DFT results

Task: estimate the r²SCAN result for Sc2YLaS4 (P2/m).
Answer: cell volume V 163.2 Å³ and number of atoms in the cell 8

Task: estimate the PET-OMAD-S (machine-learned potential) result for GaAuPdPt (P4mm).
Answer: volume of the conventional unit cell 60.13 Å³ and number of formula units Z 1

Q: What does r²SCAN give for DyFe4Be (P6/mmm)?
A: The unit cell volume is 166.7 Å³ and the number of formula units Z is 2.

Task: estimate the PBE result for Al2TaNbO8 (Cm).
Answer: volume of the unit cell 290.0 Å³, number of formula units Z 2 and volume per atom 12.08 Å³